Sr4N2BrCl (R-3m) | DFT (r2SCAN) | cell volume (hexagonal axes): 570.7 Å³ | number of formula units Z: 3
CaRu2BSi2 (P4/mmm) | DFT (PBEsol) | cell volume: 88.44 Å³ | number of atoms in the cell: 6